Simulation summary

Rb2NiO2 in I4/mmm was studied in Boltzmann equation in r2SCAN+U, where its mean width of the phonons, as a share of their frequency, at 300 K by the Boltzmann equation in r2SCAN+U equals 8.55 %.